Rb2ZrCl4Br2 in C2/m, (010) surface, 7.2 Å film | HSE06 | average nearest-neighbour interatomic distance: 2.730 Å | film thickness (nucleus to nucleus): 6.923 Å | shortest interatomic contact: 2.429 Å